1. Ni-diopside (CaNiSi2O6): r2SCAN+U magnetic moment 0.00 μB per formula unit
2. AuSiNS (Pc): r2SCAN+rVV10 magnetic moment 0.00 μB per formula unit
3. monoclinic CoAgNi6 (P2/m, No. 10): PBEsol (remark: another spin order may be lower) magnetic moment 5.32 μB per formula unit
4. Mo4ZnSnB4 (I-42m): r2SCAN magnetic moment 0.00 μB per formula unit